Rb2Al2O7H6 (Aea2)
functional: r2SCAN
ρ: 2.82 g/cm³
formation energy with respect to competing phases: -10 meV/atom
cohesive energy: 4.41 eV per atom